First-principles data

Within DFT-r2SCAN, Ti₂ZnAl₃ [Cmmm] is found to have a ħω_p of 4.01 eV, a square root of the mean-square Fermi velocity of 4.52 ×10⁵ m/s, a product of resistivity and mean free path of 14.5 ×10⁻¹⁶ Ω m², an ωp,min of 3.56 eV, a maximum plasma energy ħω_p of 4.66 eV and a resistivity–mean free path product along the best axis of 11.0 ×10⁻¹⁶ Ω m².
YScSn [I4/mmm] was studied in DFT-PBEsol (remark: the magnetic order is undecided), where its net magnetization equals 0.09 μB/atom.
Within r2SCAN+U+rVV10, K₃Ag₂VCl₉ [P3̄m1] is found to have a calculated band gap Eg of 0.00 eV.
MgLu₃O [Pm3̄m] (+3% biaxial strain in (111), no Poisson relaxation) was studied in PET-OMAD-S (machine-learned potential), where its lowest ω_opt(Γ) (< 0 if imaginary) equals 87.28 cm⁻¹.
LaZn₂Ga [Amm2] was studied in DFT-r2SCAN, where its real relative permittivity (n² − k²) at 633 nm equals -0.14 and its ε″(633 nm) equals 33.
Ti₂Ta₂Nb₅ [P1̄] was studied in DFT-r2SCAN, where its absorption cross section per unit volume of a small sphere in water from 400 to 700 nm equals 16 μm²/μm³ and its absorption cross section per unit volume of a small sphere in water from 700 to 1350 nm equals 3.6 μm²/μm³.
phenacite-type Ge₃N₄ was studied in WC, where its calculated largest Eg near the Fermi energy equals 2.147 eV and its calculated HOMO-LUMO gap equals 2.147 eV.
Within DFT-r2SCAN, alpha-Sn₂P₂O₇ is found to have an electron effective mass m* of 0.86 mₑ.
H₅BNCl [Cmc2₁] was studied in r2SCAN+rVV10, where its energy above the hull (EAH) equals 25 meV/atom, its atomisation energy per atom equals 3.56 eV atom⁻¹ and its calculated density equals 1.39 g/cc.
CuGaICl₃ [P1] was studied in r2SCAN+rVV10, where its average QTAIM atomic volume of Cu equals 15.3 Å³, its average QTAIM atomic volume of Ga equals 12.2 Å³, its average QTAIM atomic volume of I equals 43.1 Å³ and its average QTAIM atomic volume of Cl equals 30.8 Å³.
Within DFT-r2SCAN, SrMg3Pd [Pm-3m] is found to have a calculated band gap Eg of 0.00 eV.
Sc₂FeAl₄Si₂ [I4/mmm] was studied in RPA@r2SCAN, where its formation energy from the elements equals -0.47 eV atom⁻¹.
Si_{Al} in Al₄SnO₇ [Pmn2₁] (Wyckoff site 4b, x = 0.12, y = 0.17, z = 0, growth conditions minimizing the defect formation energy) was studied in r2SCAN with HSE06 band edges, where its formation energy with the Fermi level at midgap equals 0.36 eV.
Within DFT-r2SCAN, YMgCu₂ [Amm2] is found to have an EFG Vzz (Y) of -3.33 ×10²¹ V/m², a η of the EFG at Y of 0.29, an EFG Vzz (Mg) of -0.42 ×10²¹ V/m², a η of the EFG at Mg of 0.22, an unsigned quadrupole coupling constant (QCC) of Mg of 2.03 MHz and a highest nuclear quadrupole resonance frequency of magnesium of 0.602 MHz.
Within r2SCAN+rVV10 with HSE06 band edges, a cubic lithium bromide (110)/tetragonal copper gallium sulfide (110) junction is found to have a VBM of LiBr relative to CuGaS₂ of -2.14 eV and a CBM of LiBr relative to CuGaS₂ of 1.81 eV.
Within DFT-r2SCAN, AgMg2AlS4 [I-42m] is found to have a G of 21.3 GPa, a modulus of elasticity of 57.5 GPa, a Poisson's ratio σ of 0.35, a calculated density of 2.95 g/cc, a bulk modulus of 64.0 GPa and a Ranganathan–Ostoja-Starzewski anisotropy index of 1.1.
SrMn₃HfN₅ [Cmcm] was studied in DFT-r2SCAN, where its energy of the lowest non-ferromagnetic order relative to the ferromagnetic state equals -169.9 meV per magnetic atom.
Neutral v_{Rb} in RbClF [I4/mmm] (simulation box of 30 atoms) was studied in SOGGA, where its net μ_spin per cell equals 1 Bohr magnetons and its largest on-site spin moment equals 0.071 Bohr magnetons.
Within DFT-r2SCAN, CoGe [C2/m] is found to have a 3d-projected local density of states at the Fermi level per eV per cobalt atom of 0.96, a 4s-projected local density of states at the Fermi level per eV per germanium atom of 0.080 and a 4p-projected local density of states at the Fermi level per eV per germanium atom of 0.13.
Within DFT-r2SCAN, RbKAl₂O₄ [Pbca] is found to have a formation energy from the elements of -2.80 eV atom⁻¹.
CaY₂GaO [P4/mmm] was studied in DFT-r2SCAN, where its stiffness coefficient c11 equals 172 GPa, its stiffness coefficient c12 equals 45.4 GPa, its stiffness coefficient c13 equals 36.3 GPa, its stiffness coefficient c33 equals 147 GPa, its stiffness coefficient c44 equals 55.2 GPa and its stiffness coefficient c66 equals 55.3 GPa.
Within DFT-r2SCAN, CoRuRh₂Ir₄ [P2/m] is found to have a formation energy from the elements of 0.01 eV atom⁻¹.
Within r2SCAN+rVV10, a cadmium chloride/cadmium iodide heterobilayer is found to have a binding energy per unit area of 8.81 meV/Å², an interlayer distance d of 3.61 Å and a dipole-induced potential step at the interface of -0.0204 eV.
Within r2SCAN+rVV10, (NH4)4(H6TeO6)2(P4O12)·2H2O [P-1] is found to have a nitrogen 2p occupation number per atom of 4.2, a mean energy of the filled nitrogen 2p states measured from the valence band edge of -5.98 eV, a hydrogen 1s occupation number per atom of 0.4, a mean energy of the filled hydrogen 1s states measured from the valence band edge of -6.05 eV, a phosphorus 3p occupation number per atom of 1.2 and a mean energy of the filled phosphorus 3p states measured from the valence band edge of -5.25 eV.